## triclinic LiAuF5 in #2
r²SCAN results
⟨V_Bader⟩(Li): 3.1 Å3
⟨V_Bader⟩(Au): 15.2 Å3
⟨V_Bader⟩(F): 15.4 Å3

## C4H5N3S in P-1
r2SCAN+rVV10 results
⟨V_Bader⟩(C): 7.5 Å3
⟨V_Bader⟩(H): 5.4 Å3
⟨V_Bader⟩(N): 17.1 Å3
⟨V_Bader⟩(S): 26.1 Å3

## Li2CoCr2O6 in C2/m
r2SCAN+U results
⟨V_Bader⟩(Li): 3.0 Å3
⟨V_Bader⟩(Co): 7.1 Å3
⟨V_Bader⟩(Cr): 7.1 Å3
⟨V_Bader⟩(O): 12.4 Å3

## monoclinic Cm2BrCl5 in #6
r2SCAN+rVV10 results
mean Bader volume per curium atom: 18.2 Å3
⟨V_Bader⟩(Br): 31.0 Å3
⟨V_Bader⟩(Cl): 25.9 Å3

## trigonal BaCo2(PO4)2 in #147
r2SCAN+U results
⟨V_Bader⟩(Ba): 25.6 Å3
⟨V_Bader⟩(Co): 11.8 Å3
⟨V_Bader⟩(P): 2.8 Å3
⟨V_Bader⟩(O): 16.9 Å3

## monoclinic Ba3Au4Zn7 in #12
r²SCAN results
⟨V_Bader⟩(Ba): 26.1 Å3
⟨V_Bader⟩(Au): 29.5 Å3
⟨V_Bader⟩(Zn): 18.1 Å3

## triclinic C12H26Cl2N6O12Pd in #2
r2SCAN+rVV10 results
⟨V_Bader⟩(N): 8.3 Å3
⟨V_Bader⟩(H): 5.5 Å3
⟨V_Bader⟩(Pd): 17.4 Å3
⟨V_Bader⟩(C): 7.7 Å3
⟨V_Bader⟩(O): 15.6 Å3
⟨V_Bader⟩(Cl): 5.3 Å3

## orthorhombic ScTiIr in #62
r²SCAN results
⟨V_Bader⟩(Sc): 11.3 Å3
⟨V_Bader⟩(Ti): 11.0 Å3
⟨V_Bader⟩(Ir): 32.1 Å3